Y2NiSi (Amm2) | vdW-DF3-opt2 | conventional cell volume: 166.8 Å³ | number of atoms in the cell: 8 | volume per atom: 20.85 Å³